First-principles data

Cu$_2$InBS$_4$ [I$\bar{4}$]; r2SCAN; pressure shift rate of the highest-frequency vibrational mode: 8.4 cm-1/GPa; γ$_i$ of the highest-frequency mode: 1.33; smallest Gruneisen parameter of phonon modes at 50 cm-1 and above: 0.4; bulk modulus of elasticity: 92 GPa
germanium triphosphide [R$\bar{3}$m]; r2SCAN+rVV10; pressure shift rate of the highest-frequency vibrational mode: -0.9 cm-1/GPa; γ$_i$ of the highest-frequency mode: -0.11; smallest Gruneisen parameter of phonon modes at 50 cm-1 and above: -0.26; bulk modulus of elasticity: 53 GPa
Ge(SeO3)2 [P21/c]; r2SCAN; pressure shift rate of the highest-frequency vibrational mode: -1.3 cm-1/GPa; γ$_i$ of the highest-frequency mode: -0.06; smallest Gruneisen parameter of phonon modes at 50 cm-1 and above: -0.4; bulk modulus of elasticity: 39 GPa
GeB3 [Imma]; r2SCAN; pressure shift rate of the highest-frequency vibrational mode: 8.0 cm-1/GPa; γ$_i$ of the highest-frequency mode: 1.16; smallest Gruneisen parameter of phonon modes at 50 cm-1 and above: -0.58; bulk modulus of elasticity: 152 GPa
magnesium nickel oxide (Mg$_3$NiO$_4$) [Cmmm]; r2SCAN+U; pressure shift rate of the highest-frequency vibrational mode: 4.0 cm-1/GPa; γ$_i$ of the highest-frequency mode: 1.20; smallest Gruneisen parameter of phonon modes at 50 cm-1 and above: 1.01; bulk modulus of elasticity: 178 GPa